DFT results

| crystal | symmetry | case | method | remark | result |
|---|---|---|---|---|---|
| rhombohedral Sc<sub>6</sub>WO<sub>12</sub> | R-3 | at a temperature of 300 K | r2SCAN meta-GGA | - | κ<sub>lat</sub> (a axis) 5.5 W/m-K; lattice thermal conductivity κ<sub>l</sub> in the b direction 5.5 W/m-K; κ<sub>L</sub> along c 7.1 W/m-K |
| trigonal ordered MoSe<sub>1.5</sub>S<sub>0.5</sub> | P3m1 | electrons | HSE06 with spin–orbit coupling | - | peak relaxation-time-normalized power factor at 300 K with S at least 100 μV K⁻¹ in absolute value 8.6 ×10¹⁰ W/(m K² s) |
| monoclinic Ag<sub>2</sub>Al<sub>2</sub>SeS<sub>3</sub> | C2 | Se antisite on the Al site (Se<sub>Al</sub>) | HSE06 hybrid DFT | further charges may be stable | charge-state transition level (+/0) referenced to the VBM 0.89 eV; charge-state transition level (+/0) under the CBM 2.03 eV; charge-state transition level (0/-) referenced to the VBM 1.26 eV; charge-state transition level (0/-) under the CBM 1.65 eV; charge-state transition level (-/3-) referenced to the VBM 2.67 eV; charge-state transition level (-/3-) under the CBM 0.24 eV |
| monoclinic BiInS<sub>2</sub> | P2<sub>1</sub>/m | - | r2SCAN+rVV10 | - | avg. Bader charge (Bi) 1.04 e; avg. Bader charge (In) 0.80 e; avg. Bader charge (S) -0.92 e |